2H-WTe2 (P63/mmc), +1.6% uniaxial strain along [0001], other dimensions held by LDA -> calculated smallest valence-to-conduction band gap at the same k-point 1.110 eV
B2PAs (P-4m2), external pressure of 4 GPa by HSE06 -> calculated smallest valence-to-conduction band gap at the same k-point 1.998 eV